First-principles data

## tetragonal AgPd3Hf8 (#123)
DFT (r2SCAN) results
formation energy: -0.4 eV/atom

## Cr3Si-type Mo3Si
PBE0 results
formation energy: -0.3 eV/atom
experiment: formation enthalpy -125.2 kJ/mol (single crystal, 298 K)

## tetragonal PtCd2BaSi (#107)
optB86b-vdW results
formation energy: -0.5 eV/atom

## Fe8Mn3Pt2Ni3 (Amm2)
DFT (PBEsol) results
remark: doubtful
formation energy: 0.0 eV/atom